DFT results

Compound & Symmetry & Method & Result \\
\hline
GaAlAsP & I212121 & r2SCAN+rVV10 & unit cell volume 342.1 Å³; number of formula units Z 4 \\
Ca2Pd3Zn & R-3m & DFT-r2SCAN & unit cell volume (hexagonal axes) 335.7 Å³; number of atoms in the cell 18 \\